Computed values

Sn2BaPAs in P4mm, tetragonal | PET-MAD-S 1.6 (machine-learned potential) | unit cell volume 175.0 Å³ | number of atoms in the cell 5
TaHf2N3 in R3m, rhombohedral | r²SCAN | conventional cell volume (hexagonal axes, Z = 3) 202.3 Å³ | volume per atom 11.24 Å³
ordered CuS0.5Te0.5 in P-4m2, tetragonal | r2SCAN-L | cell volume 83.86 Å³ | number of atoms in the cell 4 | volume per atom 20.96 Å³
Al4CuIr in P4/mmm, tetragonal | PET-OMAD-S (machine-learned potential) | volume of the conventional unit cell (6 atoms) 98.72 Å³
In6P3NSb2 in P3m1, trigonal | PET-OMat-S (machine-learned potential) | unit cell volume 332.1 Å³ | number of atoms in the cell 12
VWO5 in Pnma | r²SCAN | unit-cell volume 372.7 Å³ | number of atoms in the cell 28
Al3Au2 in P-3m1, trigonal | GGA-PBEsol | volume of the unit cell (5 atoms) 87.84 Å³
Sc2O2Se in P-3m1 | GGA-PBEsol | volume of the conventional unit cell (5 atoms) 70.34 Å³
InP in R-3m | RPBE+D3 | cell volume (hexagonal axes, Z = 6) 314.8 Å³
GaInNAs in Pmc21, orthorhombic | PET-OMAD-S (machine-learned potential) | conventional cell volume (Z = 2) 148.9 Å³
GaBr3 in P21/c, monoclinic | optB86b-vdW | unit-cell volume (16 atoms) 510.2 Å³
ordered CaMg0.5Zn1.5O3 in R3, rhombohedral | SevenNet-0 (machine-learned potential) | volume of the unit cell (hexagonal axes) 505.4 Å³ | number of atoms in the cell 36
Sn7Ru3 in Im-3m, cubic | PBE0 | cell volume V (40 atoms) 814.8 Å³ | volume per atom 20.37 Å³
rock-salt ZrC in Fm-3m | GGA-PBEsol | unit cell volume 101.9 Å³ | number of atoms in the cell 8
Na2CN2 in C2/m | r²SCAN | unit cell volume (Z = 2) 127.8 Å³
Fe3GeN in Cmcm, orthorhombic | PET-OMat-S (machine-learned potential) | unit cell volume (20 atoms) 211.7 Å³ | volume per atom 10.58 Å³
ZnCoSc2 in Fm-3m, cubic | r²SCAN | unit cell volume (Z = 4) 273.9 Å³
OsTiSi in P-62m, hexagonal | GGA-PBE | cell volume V (9 atoms) 127.3 Å³ | volume per atom 14.14 Å³
ZrHf3Si4 in Cmc21 | GGA-PBEsol | unit cell volume 538.7 Å³ | number of formula units Z 4
Co3Ni4Sn4 in P3m1 | DFT-LDA | unit cell volume 150.0 Å³ | number of formula units Z 1
SiGeO4 in Pnc2, orthorhombic | SevenNet-0+D3(BJ) (machine-learned potential) | unit cell volume 101.8 Å³ | number of formula units Z 2 | volume per atom 8.487 Å³
RbPt2Cd3 in P6/mmm | r²SCAN | unit cell volume 148.3 Å³ | number of formula units Z 1
TlHgCl3 in Pnma | r2SCAN0 | volume of the unit cell 575.0 Å³ | number of formula units Z 4
SnPbO3 in Amm2, orthorhombic | r²SCAN | unit-cell volume (Z = 2) 138.3 Å³ | volume per atom 13.83 Å³
ZrAu in P4/nmm | MS-B86bl | cell volume 78.95 Å³ | number of formula units Z 2 | volume per atom 19.74 Å³
AlCr3B4 in Pmmm, orthorhombic | r²SCAN | volume of the unit cell (8 atoms) 69.84 Å³
NpLiF6 in Fm-3m, cubic | r²SCAN | volume of the unit cell (Z = 4) 544.3 Å³
GeSi7 in R3m | GGA-PBEsol | unit cell volume (hexagonal axes) 487.8 Å³ | number of atoms in the cell 24 | volume per atom 20.33 Å³
ordered In0.5Ga0.5S0.5Te0.25Se0.25 in Pm, monoclinic | r²SCAN (remark: doubtful: it relaxed to a cell whose proportions differ from the given one's by over 8%) | unit-cell volume 213.9 Å³ | number of atoms in the cell 8 | volume per atom 26.74 Å³
Ti2Nb4N3Cl5F in P-1 | r2SCAN+D4 | unit-cell volume (30 atoms) 488.1 Å³ | volume per atom 16.27 Å³
SnSiO4 in P21212, orthorhombic | MACE-MPA-0 (machine-learned potential) | volume of the conventional unit cell 119.9 Å³ | number of formula units Z 2
USb2 in P4/nmm, tetragonal | MS1 (remark: doubtful: the cells may be in different spin or electronic states, so their differences needn't come from the stated change) | volume of the unit cell (6 atoms) 153.8 Å³ | volume per atom 25.63 Å³